Sr₃Ag₂Au₃ (Cmcm)
functional: r²SCAN
plasma frequency: 2.94 eV
rms Fermi velocity: 5.51 ×10⁵ m/s
resistivity times mean free path: 32.6 ×10⁻¹⁶ Ω m²
lowest plasma frequency: 2.33 eV
highest plasma frequency: 3.58 eV
resistivity times mean free path along best axis: 22.5 ×10⁻¹⁶ Ω m²

Rh2PtBi4 (Fdd2)
functional: r²SCAN
plasma frequency: 2.54 eV
rms Fermi velocity: 2.90 ×10⁵ m/s
resistivity times mean free path: 25.5 ×10⁻¹⁶ Ω m²
lowest plasma frequency: 2.52 eV
highest plasma frequency: 2.57 eV
resistivity times mean free path along best axis: 24.7 ×10⁻¹⁶ Ω m²

La3Ga2Al9 (Immm)
functional: r²SCAN
plasma frequency: 3.93 eV
rms Fermi velocity: 6.80 ×10⁵ m/s
resistivity times mean free path: 23.1 ×10⁻¹⁶ Ω m²
lowest plasma frequency: 3.72 eV
highest plasma frequency: 4.05 eV
resistivity times mean free path along best axis: 21.5 ×10⁻¹⁶ Ω m²

ScAg4In (F-43m)
functional: r²SCAN
plasma frequency: 1.50 eV
rms Fermi velocity: 3.65 ×10⁵ m/s
resistivity times mean free path: 99.8 ×10⁻¹⁶ Ω m²

Y₃Pt₂AuIn₃ (P6̄2m)
functional: r²SCAN
plasma frequency: 3.90 eV
rms Fermi velocity: 5.37 ×10⁵ m/s
resistivity times mean free path: 19.4 ×10⁻¹⁶ Ω m²
lowest plasma frequency: 2.87 eV
highest plasma frequency: 5.41 eV
resistivity times mean free path along best axis: 11.0 ×10⁻¹⁶ Ω m²

Cr₂NiRh (Pmmn)
functional: r²SCAN
plasma frequency: 3.23 eV
rms Fermi velocity: 2.44 ×10⁵ m/s
resistivity times mean free path: 13.3 ×10⁻¹⁶ Ω m²
lowest plasma frequency: 2.99 eV
highest plasma frequency: 3.59 eV
resistivity times mean free path along best axis: 10.8 ×10⁻¹⁶ Ω m²

YNi₂Sn₃ (I4/mmm)
functional: r²SCAN
plasma frequency: 4.17 eV
rms Fermi velocity: 5.48 ×10⁵ m/s
resistivity times mean free path: 16.2 ×10⁻¹⁶ Ω m²
lowest plasma frequency: 2.80 eV
highest plasma frequency: 4.71 eV
resistivity times mean free path along best axis: 12.7 ×10⁻¹⁶ Ω m²

Ba₆Zn₅ (Immm)
functional: r²SCAN
plasma frequency: 2.56 eV
rms Fermi velocity: 3.31 ×10⁵ m/s
resistivity times mean free path: 26.9 ×10⁻¹⁶ Ω m²
lowest plasma frequency: 2.30 eV
highest plasma frequency: 2.87 eV
resistivity times mean free path along best axis: 21.3 ×10⁻¹⁶ Ω m²

Mg₅Au₃ (I4/mcm)
functional: r²SCAN
plasma frequency: 4.82 eV
rms Fermi velocity: 9.44 ×10⁵ m/s
resistivity times mean free path: 21.0 ×10⁻¹⁶ Ω m²
lowest plasma frequency: 4.70 eV
highest plasma frequency: 4.88 eV
resistivity times mean free path along best axis: 21.0 ×10⁻¹⁶ Ω m²

MgRh2Sb (I4/mmm)
functional: r²SCAN
plasma frequency: 5.46 eV
rms Fermi velocity: 7.28 ×10⁵ m/s
resistivity times mean free path: 13.3 ×10⁻¹⁶ Ω m²
lowest plasma frequency: 3.88 eV
highest plasma frequency: 7.69 eV
resistivity times mean free path along best axis: 7.01 ×10⁻¹⁶ Ω m²

Sr₂Ru₃B₅ (C2)
functional: r²SCAN
plasma frequency: 2.60 eV
rms Fermi velocity: 3.78 ×10⁵ m/s
resistivity times mean free path: 28.6 ×10⁻¹⁶ Ω m²
lowest plasma frequency: 1.83 eV
highest plasma frequency: 3.14 eV
resistivity times mean free path along best axis: 19.6 ×10⁻¹⁶ Ω m²

Sr₃YCo₂O₈ (Pm)
functional: r2SCAN+U
plasma frequency: 2.43 eV
rms Fermi velocity: 7.11 ×10⁵ m/s
resistivity times mean free path: 61.5 ×10⁻¹⁶ Ω m²
lowest plasma frequency: 0.48 eV
highest plasma frequency: 3.04 eV
resistivity times mean free path along best axis: 40.1 ×10⁻¹⁶ Ω m²

RuZn8 (I4/mmm)
functional: r²SCAN
plasma frequency: 5.60 eV
rms Fermi velocity: 7.28 ×10⁵ m/s
resistivity times mean free path: 12.6 ×10⁻¹⁶ Ω m²
lowest plasma frequency: 5.35 eV
highest plasma frequency: 6.07 eV
resistivity times mean free path along best axis: 12.1 ×10⁻¹⁶ Ω m²

V6CoGe (Pm-3)
functional: r²SCAN
plasma frequency: 2.24 eV
rms Fermi velocity: 1.38 ×10⁵ m/s
resistivity times mean free path: 15.4 ×10⁻¹⁶ Ω m²

NaEuAg2In4 (Amm2)
functional: r²SCAN
plasma frequency: 3.85 eV
rms Fermi velocity: 5.85 ×10⁵ m/s
resistivity times mean free path: 21.2 ×10⁻¹⁶ Ω m²
lowest plasma frequency: 3.16 eV
highest plasma frequency: 4.41 eV
resistivity times mean free path along best axis: 16.7 ×10⁻¹⁶ Ω m²

La₂Ni₄CuGe₃ (P4̄m2)
functional: r²SCAN
plasma frequency: 3.88 eV
rms Fermi velocity: 3.75 ×10⁵ m/s
resistivity times mean free path: 13.3 ×10⁻¹⁶ Ω m²
lowest plasma frequency: 2.97 eV
highest plasma frequency: 4.26 eV
resistivity times mean free path along best axis: 11.2 ×10⁻¹⁶ Ω m²

Cu₆AgGa₆ (Immm)
functional: r²SCAN
plasma frequency: 5.07 eV
rms Fermi velocity: 6.87 ×10⁵ m/s
resistivity times mean free path: 14.3 ×10⁻¹⁶ Ω m²
lowest plasma frequency: 4.62 eV
highest plasma frequency: 5.56 eV
resistivity times mean free path along best axis: 12.9 ×10⁻¹⁶ Ω m²

Ni2BiAs (Pbcm)
functional: r²SCAN
plasma frequency: 4.77 eV
rms Fermi velocity: 5.08 ×10⁵ m/s
resistivity times mean free path: 11.8 ×10⁻¹⁶ Ω m²
lowest plasma frequency: 4.53 eV
highest plasma frequency: 4.92 eV
resistivity times mean free path along best axis: 11.3 ×10⁻¹⁶ Ω m²

LuPd3 (Pm-3m)
functional: r²SCAN
plasma frequency: 4.81 eV
rms Fermi velocity: 5.22 ×10⁵ m/s
resistivity times mean free path: 13.5 ×10⁻¹⁶ Ω m²

YMnCoSi2 (I-4m2)
functional: r²SCAN
plasma frequency: 3.20 eV
rms Fermi velocity: 3.35 ×10⁵ m/s
resistivity times mean free path: 19.3 ×10⁻¹⁶ Ω m²
lowest plasma frequency: 2.83 eV
highest plasma frequency: 3.82 eV
resistivity times mean free path along best axis: 15.2 ×10⁻¹⁶ Ω m²

BaMg₂AgSi (I4mm)
functional: r²SCAN
plasma frequency: 3.92 eV
rms Fermi velocity: 6.01 ×10⁵ m/s
resistivity times mean free path: 19.7 ×10⁻¹⁶ Ω m²
lowest plasma frequency: 3.71 eV
highest plasma frequency: 4.30 eV
resistivity times mean free path along best axis: 19.3 ×10⁻¹⁶ Ω m²

Sr₃Pt₄Zn₇ (C2/m)
functional: r²SCAN
plasma frequency: 3.71 eV
rms Fermi velocity: 4.95 ×10⁵ m/s
resistivity times mean free path: 19.5 ×10⁻¹⁶ Ω m²
lowest plasma frequency: 3.17 eV
highest plasma frequency: 4.50 eV
resistivity times mean free path along best axis: 14.0 ×10⁻¹⁶ Ω m²

RhZn (C2/m)
functional: r²SCAN
plasma frequency: 5.20 eV
rms Fermi velocity: 6.00 ×10⁵ m/s
resistivity times mean free path: 11.9 ×10⁻¹⁶ Ω m²
lowest plasma frequency: 3.68 eV
highest plasma frequency: 5.89 eV
resistivity times mean free path along best axis: 9.10 ×10⁻¹⁶ Ω m²

Sr₃Cu₂Si₃ (Cmcm)
functional: r²SCAN
plasma frequency: 2.54 eV
rms Fermi velocity: 3.38 ×10⁵ m/s
resistivity times mean free path: 28.6 ×10⁻¹⁶ Ω m²
lowest plasma frequency: 1.33 eV
highest plasma frequency: 3.78 eV
resistivity times mean free path along best axis: 15.0 ×10⁻¹⁶ Ω m²

TiV₂C₂ (R3̄m)
functional: r²SCAN
plasma frequency: 3.30 eV
rms Fermi velocity: 3.96 ×10⁵ m/s
resistivity times mean free path: 19.9 ×10⁻¹⁶ Ω m²
lowest plasma frequency: 3.08 eV
highest plasma frequency: 3.40 eV
resistivity times mean free path along best axis: 19.3 ×10⁻¹⁶ Ω m²

LaScZn₁₇ (R3m)
functional: r²SCAN
plasma frequency: 4.01 eV
rms Fermi velocity: 6.68 ×10⁵ m/s
resistivity times mean free path: 21.2 ×10⁻¹⁶ Ω m²
lowest plasma frequency: 3.96 eV
highest plasma frequency: 4.11 eV
resistivity times mean free path along best axis: 21.0 ×10⁻¹⁶ Ω m²

TaMoSe₄ (P6̄m2)
functional: r2SCAN+rVV10
plasma frequency: 1.67 eV
rms Fermi velocity: 3.09 ×10⁵ m/s
resistivity times mean free path: 56.1 ×10⁻¹⁶ Ω m²
lowest plasma frequency: 0.48 eV
highest plasma frequency: 2.02 eV
resistivity times mean free path along best axis: 38.7 ×10⁻¹⁶ Ω m²

CaLaAgSn (F4̄3m)
functional: r²SCAN
plasma frequency: 3.05 eV
rms Fermi velocity: 5.47 ×10⁵ m/s
resistivity times mean free path: 30.8 ×10⁻¹⁶ Ω m²

SrCaGa2Si2 (P63/mmc)
functional: r²SCAN
plasma frequency: 3.13 eV
rms Fermi velocity: 4.48 ×10⁵ m/s
resistivity times mean free path: 23.3 ×10⁻¹⁶ Ω m²
lowest plasma frequency: 3.12 eV
highest plasma frequency: 3.13 eV
resistivity times mean free path along best axis: 22.7 ×10⁻¹⁶ Ω m²

Ag₆InGa₁₂ (R3̄m)
functional: r²SCAN
plasma frequency: 4.83 eV
rms Fermi velocity: 7.34 ×10⁵ m/s
resistivity times mean free path: 16.4 ×10⁻¹⁶ Ω m²
lowest plasma frequency: 4.61 eV
highest plasma frequency: 5.24 eV
resistivity times mean free path along best axis: 14.7 ×10⁻¹⁶ Ω m²

CaSc3S4 (Cmmm)
functional: r²SCAN
plasma frequency: 4.70 eV
rms Fermi velocity: 5.76 ×10⁵ m/s
resistivity times mean free path: 13.7 ×10⁻¹⁶ Ω m²
lowest plasma frequency: 4.59 eV
highest plasma frequency: 4.89 eV
resistivity times mean free path along best axis: 13.0 ×10⁻¹⁶ Ω m²

BaPd₂GeAs (I4/mmm)
functional: r²SCAN
plasma frequency: 4.47 eV
rms Fermi velocity: 6.53 ×10⁵ m/s
resistivity times mean free path: 16.7 ×10⁻¹⁶ Ω m²
lowest plasma frequency: 2.51 eV
highest plasma frequency: 5.18 eV
resistivity times mean free path along best axis: 12.7 ×10⁻¹⁶ Ω m²